Computed values

We ran DFT (r2SCAN) on CsSbTeO<sub>6</sub> (space group Imma, no. 74) and found that its clamped-ion permittivity ε<sub>∞</sub> computed with the r2SCAN functional is 3.61. When ScSb3O6(PO4)2 (space group R-3m) is calculated with DFT (r2SCAN), the clamped-ion permittivity ε<sub>∞</sub> computed with the r2SCAN functional is 3.23. When inverse spinel Mg2SnO4 (space group Imma) is calculated with DFT (r2SCAN), the clamped-ion permittivity ε<sub>∞</sub> computed with the r2SCAN functional is 3.24. When pre-perovskite PTO is calculated with DFT (r2SCAN), the clamped-ion permittivity ε<sub>∞</sub> computed with the r2SCAN functional is 5.23. Experimentally, PbTiO3 (P4mm) has an electronic permittivity of 7 (300 K).